First-principles data

r²SCAN+rVV10 with HSE06 band edges gives zirconium incorporated on the yttrium sublattice (Zr_Y) in Y2Se3 (space group Fddd, No. 70) (at (0.12, 0.12, 0.04), Wyckoff 16g, synthesis conditions most conducive to this defect) (remark: further charges may be stable) a formation energy with Fermi level at valence band top (charge +1) of -1.34 eV and a formation energy with Fermi level at valence band top (charge -1) of 2.75 eV.
r²SCAN with HSE06 band edges gives iodine incorporated on the selenium sublattice (I_Se) in pyrite-type MgSe2 (optimal growth conditions for forming the defect) a formation energy with Fermi level at valence band top (charge +1) of 1.15 eV, a formation energy with Fermi level at valence band top (charge 0) of 2.08 eV and a formation energy with Fermi level at valence band top (charge -1) of 3.75 eV.
r²SCAN+rVV10 with HSE06 band edges predicts that a missing fluorine atom (v_F) in BaSb2F12 (space group P-1, No. 2) (2i site at (0.46, 0.78, 0.09), under the growth conditions most favorable for the defect) (remark: further charges may be stable) has a formation energy with Fermi level at valence band top (charge +1) of -2.84 eV, a formation energy with Fermi level at valence band top (charge 0) of 2.07 eV and a formation energy with Fermi level at valence band top (charge -1) of 7.57 eV.
r²SCAN+rVV10 with HSE06 band edges gives tin incorporated on the bismuth sublattice (Sn_Bi) in BiPS4 (space group Ibca, No. 73) (at (0, 0.25, 0.11), Wyckoff 8e, for the growth condition that minimizes the defect's E_f) a formation energy with Fermi level at valence band top (charge +1) of -0.40 eV, a formation energy with Fermi level at valence band top (charge 0) of 0.83 eV and a formation energy with Fermi level at valence band top (charge -1) of 1.73 eV.
r²SCAN with HSE06 band edges gives N on O's site in SrMgP3O2N5 (space group P21/c) (site 4e at 0.21 0.09 0.13, in the growth that favours it most) a formation energy with Fermi level at valence band top (charge 0) of 2.23 eV and a formation energy with Fermi level at valence band top (charge -1) of 3.34 eV.
r²SCAN with HSE06 band edges predicts that oxygen incorporated on the sulfur sublattice (O_S) in Tb2S3 (space group Pnma, No. 62) (growth environment most conducive to this defect, lattice site 4c (0.27, 0.25, 0.2)) has a formation energy with Fermi level at valence band top (charge +2) of 1.41 eV and a formation energy with Fermi level at valence band top (charge 0) of 1.25 eV.
r²SCAN with HSE06 band edges gives oxygen incorporated on the phosphorus sublattice (O_P) in IrPTe (space group Pbca, No. 61) (optimal growth conditions for forming the defect) a formation energy with Fermi level at valence band top (charge +1) of 1.97 eV, a formation energy with Fermi level at valence band top (charge 0) of 3.01 eV, a formation energy with Fermi level at valence band top (charge -1) of 4.20 eV, a formation energy with Fermi level at valence band top (charge -2) of 6.01 eV and a formation energy with Fermi level at valence band top (charge -3) of 7.97 eV.
r²SCAN with HSE06 band edges predicts that interstitial Ca in CaGa2O4 (space group P21/c) (in the growth that favours it most) (remark: further charges may be stable) has a formation energy with Fermi level at valence band top (charge +2) of -5.50 eV and a formation energy with Fermi level at valence band top (charge 0) of 4.03 eV.
r²SCAN with HSE06 band edges gives carbon incorporated on the oxygen sublattice (C_O) in Ag2CaO4 (space group I4_1/a, No. 88) (chemical potential limit: equilibrium with host decomposition phases) a formation energy with Fermi level at valence band top (charge 0) of 7.68 eV.
r²SCAN with HSE06 band edges predicts that Mg on In's site in corundum-type In2O3 (space group R-3c) (in the growth that favours it most) (remark: further charges may be stable) has a formation energy with Fermi level at valence band top (charge +1) of 2.33 eV, a formation energy with Fermi level at valence band top (charge 0) of 1.98 eV and a formation energy with Fermi level at valence band top (charge -1) of 3.00 eV.
r²SCAN with HSE06 band edges predicts that an oxygen self-interstitial (O_i) in TiNaCsO3 (space group Cmcm, No. 63) (optimal growth conditions for forming the defect) has a formation energy with Fermi level at valence band top (charge +2) of 1.32 eV, a formation energy with Fermi level at valence band top (charge +1) of 1.13 eV, a formation energy with Fermi level at valence band top (charge 0) of 2.14 eV, a formation energy with Fermi level at valence band top (charge -1) of 5.03 eV and a formation energy with Fermi level at valence band top (charge -2) of 8.41 eV.
r²SCAN+rVV10 with HSE06 band edges gives hydrogen at an interstitial site (H_i) in In2ZnTe3Se (space group P1, No. 1) (optimal growth conditions for forming the defect) a formation energy with Fermi level at valence band top (charge +1) of 0.73 eV and a formation energy with Fermi level at valence band top (charge -1) of 3.01 eV.
r²SCAN with HSE06 band edges gives a sulfur antisite on the cadmium site (S_Cd) in ordered Cd0.8Zn0.2S (space group R3m, No. 160) (Wyckoff site 3a, (x, y, z) = (0, 0, 0.2), atomic chemical potentials minimizing the defect formation energy) a formation energy with Fermi level at valence band top (charge +2) of 1.18 eV, a formation energy with Fermi level at valence band top (charge +1) of 1.40 eV, a formation energy with Fermi level at valence band top (charge 0) of 2.09 eV, a formation energy with Fermi level at valence band top (charge -1) of 3.81 eV and a formation energy with Fermi level at valence band top (charge -2) of 5.78 eV.
r²SCAN with HSE06 band edges predicts that a missing sodium atom (v_Na) in NaP (space group P2_12_12_1, No. 19) (Wyckoff site 4a, (x, y, z) = (0.16, 0.33, 0.78), atomic chemical potentials minimizing the defect formation energy) has a formation energy with Fermi level at valence band top (charge 0) of 1.07 eV and a formation energy with Fermi level at valence band top (charge -1) of 1.13 eV.
r²SCAN with HSE06 band edges predicts that a missing phosphorus atom (v_P) in ordered In0.75Al0.25P (space group P-43m, No. 215) (optimal growth conditions for forming the defect) (remark: further charges may be stable) has a formation energy with Fermi level at valence band top (charge +3) of 0.89 eV, a formation energy with Fermi level at valence band top (charge +2) of 1.26 eV, a formation energy with Fermi level at valence band top (charge +1) of 1.34 eV, a formation energy with Fermi level at valence band top (charge 0) of 2.58 eV, a formation energy with Fermi level at valence band top (charge -1) of 3.81 eV and a formation energy with Fermi level at valence band top (charge -2) of 5.95 eV.
r²SCAN with HSE06 band edges gives a missing yttrium atom (v_Y) in half-Heusler BiPdY (space group F-43m, No. 216) (optimal growth conditions for forming the defect) a formation energy with Fermi level at valence band top (charge 0) of 1.21 eV, a formation energy with Fermi level at valence band top (charge -1) of 1.22 eV, a formation energy with Fermi level at valence band top (charge -2) of 1.25 eV and a formation energy with Fermi level at valence band top (charge -3) of 1.33 eV.
r²SCAN with HSE06 band edges gives sulfur incorporated on the phosphorus sublattice (S_P) in AlSiP3 (space group Pnma, No. 62) (growth environment most conducive to this defect, lattice site 4c (0.11, 0.25, 0.09)) a formation energy with Fermi level at valence band top (charge +1) of 0.23 eV, a formation energy with Fermi level at valence band top (charge 0) of 1.08 eV and a formation energy with Fermi level at valence band top (charge -1) of 2.33 eV.
r²SCAN+rVV10 with HSE06 band edges gives O vacancy in C17H17ClN2O3 (space group P-1) (site 2i at 0.36 0.1 0.65, in equilibrium with the phases into which the crystal would decompose) (remark: Its formation energy is below zero at every Fermi level, so either the crystal takes up this defect in bulk, or a competing phase that would limit it isn't listed) a formation energy with Fermi level at valence band top (charge 0) of -0.43 eV, a formation energy with Fermi level at valence band top (charge -1) of 2.46 eV and a formation energy with Fermi level at valence band top (charge -2) of 5.91 eV.
r²SCAN with HSE06 band edges gives aluminum incorporated on the boron sublattice (Al_B) in cristobalite-type BPO4 (space group I-4, No. 82) (optimal growth conditions for forming the defect) a formation energy with Fermi level at valence band top (charge 0) of 0.59 eV, a formation energy with Fermi level at valence band top (charge -1) of 9.21 eV and a formation energy with Fermi level at valence band top (charge -2) of 16.91 eV.
r²SCAN with HSE06 band edges gives fluorine incorporated on the oxygen sublattice (F_O) in TiK2O3 (space group Cmcm, No. 63) (at (0.37, 0, 0), Wyckoff 8e, for the growth condition that minimizes the defect's E_f) a formation energy with Fermi level at valence band top (charge +1) of -3.04 eV, a formation energy with Fermi level at valence band top (charge 0) of 1.22 eV and a formation energy with Fermi level at valence band top (charge -1) of 7.22 eV.
r²SCAN with HSE06 band edges gives interstitial P in Ca3Ga2P4 (space group C2/c) (in the growth that favours it most) (remark: further charges may be stable) a formation energy with Fermi level at valence band top (charge +1) of 1.27 eV, a formation energy with Fermi level at valence band top (charge 0) of 1.74 eV and a formation energy with Fermi level at valence band top (charge -1) of 2.21 eV.
r²SCAN+rVV10 with HSE06 band edges gives Ni on Cd's site in HgCd2Se2S (space group Cmc21) (in the growth that favours it most) a formation energy with Fermi level at valence band top (charge +2) of 0.98 eV, a formation energy with Fermi level at valence band top (charge +1) of 0.43 eV, a formation energy with Fermi level at valence band top (charge 0) of 0.69 eV and a formation energy with Fermi level at valence band top (charge -1) of 2.15 eV.
r²SCAN with HSE06 band edges predicts that a magnesium antisite on the lithium site (Mg_Li) in Li2Mg2S3O12 (space group Pbcn, No. 60) (optimal growth conditions for forming the defect) has a formation energy with Fermi level at valence band top (charge +1) of -2.48 eV, a formation energy with Fermi level at valence band top (charge 0) of 3.64 eV and a formation energy with Fermi level at valence band top (charge -1) of 7.95 eV.
r²SCAN with HSE06 band edges gives nitrogen incorporated on the oxygen sublattice (N_O) in BiBa2SbO6 (space group C2/m, No. 12) (Wyckoff 8j, (x, y, z) = (0.03, 0.27, 0.3), defect E_f minimized over growth conditions) a formation energy with Fermi level at valence band top (charge +1) of 3.44 eV, a formation energy with Fermi level at valence band top (charge 0) of 3.49 eV and a formation energy with Fermi level at valence band top (charge -1) of 4.18 eV.
r²SCAN with HSE06 band edges predicts that silicon incorporated on the phosphorus sublattice (Si_P) in BeP2 (space group C2/c, No. 15) (at (0, 0.56, 0.25), Wyckoff 4e, for the growth condition that minimizes the defect's E_f) has a formation energy with Fermi level at valence band top (charge 0) of 2.00 eV and a formation energy with Fermi level at valence band top (charge -1) of 2.25 eV.
r²SCAN+rVV10 with HSE06 band edges gives a selenium self-interstitial (Se_i) in ordered Mg0.8Zn0.2Se (space group R3m, No. 160) (optimal growth conditions for forming the defect) (remark: further charges may be stable) a formation energy with Fermi level at valence band top (charge +2) of 0.92 eV, a formation energy with Fermi level at valence band top (charge +1) of 1.29 eV, a formation energy with Fermi level at valence band top (charge 0) of 1.62 eV, a formation energy with Fermi level at valence band top (charge -1) of 4.37 eV and a formation energy with Fermi level at valence band top (charge -2) of 7.26 eV.
r²SCAN with HSE06 band edges predicts that cerium incorporated on the sodium sublattice (Ce_Na) in cubic Na2S (optimal growth conditions for forming the defect) (remark: further charges may be stable) has a formation energy with Fermi level at valence band top (charge +3) of -3.21 eV, a formation energy with Fermi level at valence band top (charge +2) of -3.68 eV and a formation energy with Fermi level at valence band top (charge +1) of -1.18 eV.
r²SCAN with HSE06 band edges predicts that carbon incorporated on the oxygen sublattice (C_O) in triclinic WO3 (2i site at (0.22, 0.03, 1.01), under the growth conditions most favorable for the defect) (remark: further charges may be stable) has a formation energy with Fermi level at valence band top (charge 0) of 4.23 eV and a formation energy with Fermi level at valence band top (charge -2) of 10.38 eV.
r²SCAN with HSE06 band edges predicts that a praseodymium antisite on the gallium site (Pr_Ga) in cuspidine-type Ga2Pr4O9 (at (0.15, 0.19, 0.62), Wyckoff 4e, for the growth condition that minimizes the defect's E_f) (remark: further charges may be stable) has a formation energy with Fermi level at valence band top (charge -1) of 6.91 eV and a formation energy with Fermi level at valence band top (charge -2) of 11.16 eV.
r²SCAN+rVV10 with HSE06 band edges predicts that a sulfur antisite on the silicon site (S_Si) in SiS2 (space group P2_1/c, No. 14) (optimal growth conditions for forming the defect) has a formation energy with Fermi level at valence band top (charge +2) of 0.14 eV, a formation energy with Fermi level at valence band top (charge +1) of 0.91 eV, a formation energy with Fermi level at valence band top (charge 0) of 2.07 eV, a formation energy with Fermi level at valence band top (charge -1) of 4.62 eV and a formation energy with Fermi level at valence band top (charge -2) of 7.30 eV.
r²SCAN with HSE06 band edges gives oxygen incorporated on the phosphorus sublattice (O_P) in ZnCaSrP2 (space group Cmc2_1, No. 36) (Wyckoff site 4a, (x, y, z) = (0, 0.42, 0.8), atomic chemical potentials minimizing the defect formation energy) (remark: further charges may be stable) a formation energy with Fermi level at valence band top (charge +1) of 1.24 eV and a formation energy with Fermi level at valence band top (charge -1) of 3.18 eV.
r²SCAN with HSE06 band edges predicts that fluorine incorporated on the oxygen sublattice (F_O) in trigonal NbLiO3 (optimal growth conditions for forming the defect) (remark: further charges may be stable) has a formation energy with Fermi level at valence band top (charge +1) of -3.38 eV.